First-principles data

compound; symmetry; case; theory; remark; dopant donor level below the CBM [eV]; energy separation between the deepest defect level and the nearest band edge [eV]
Ag4TiSnS6; P3; Cl on S's site; a hydrogen-like model (on r²SCAN+rVV10's band mass); a hydrogen-like estimate; 0.01; 0.01